Simulation summary

compound  space group  theory  result
GaPZr4  P4/mcc  r²SCAN  average QTAIM charge of Zr 0.78 e; average QTAIM charge of Ga -1.47 e; average QTAIM charge of P -1.65 e
N6Ti4Zr  Cmcm  r²SCAN  average QTAIM charge of Zr 2.32 e; average QTAIM charge of Ti 1.97 e; average QTAIM charge of N -1.70 e
C2H5Cl  P21/c  r²SCAN+rVV10  average QTAIM charge of C 0.05 e; average QTAIM charge of H 0.05 e; average QTAIM charge of Cl -0.33 e
Mn2PdCuSb2  R3m  r²SCAN  average QTAIM charge of Mn 0.89 e; average QTAIM charge of Pd -0.91 e; average QTAIM charge of Cu -0.39 e; average QTAIM charge of Sb -0.24 e
BaMg3Y2  P4/mmm  r²SCAN  average QTAIM charge of Ba 0.84 e; average QTAIM charge of Y 0.96 e; average QTAIM charge of Mg -0.92 e
Rh5Y6Zn  Immm  r²SCAN  average QTAIM charge of Y 1.59 e; average QTAIM charge of Rh -1.72 e; average QTAIM charge of Zn -0.95 e
CsRb2CdF5  Immm  r²SCAN  average QTAIM charge of Cs 0.91 e; average QTAIM charge of Rb 0.89 e; average QTAIM charge of Cd 1.46 e; average QTAIM charge of F -0.83 e
Al3C3Mo2Ti4  C2/c  r²SCAN  average QTAIM charge of Ti 1.43 e; average QTAIM charge of Mo 0.33 e; average QTAIM charge of Al -0.34 e; average QTAIM charge of C -1.80 e